Compound & Symmetry & Theory & Result \\
\hline
Pd2TeSe3 & P21 & rev-vdW-DF2 & conventional cell volume 256.1 Å³; number of atoms in the cell 12 \\
Ga3Al2BP6 & P3m1 & DFT-LDA & cell volume (Z = 1) 223.8 Å³ \\
Au3Si & Cmmm, No. 65 & r2SCAN meta-GGA & volume of the unit cell (Z = 2) 138.2 Å³; volume per atom 17.28 Å³ \\
Cd7S6Se & R3m & r2SCAN+D3(BJ) & unit-cell volume (hexagonal axes, 42 atoms) 1069 Å³; volume per atom 25.46 Å³ \\
TaHfW3 & I4mm & DFT-LDA & unit cell volume 165.1 Å³; number of atoms in the cell 10 \\
LiZrTiAs & P4/nmm, No. 129 & r2SCAN meta-GGA & unit cell volume 139.4 Å³; number of formula units Z 2 \\
In2SnSiO7 & Cm, No. 8 & GGA-PBEsol & unit cell volume 293.2 Å³; number of formula units Z 2; volume per atom 13.33 Å³ \\
Ca2RhAg3 & R-3m & r2SCAN meta-GGA & unit cell volume (hexagonal axes, Z = 3) 367.7 Å³ \\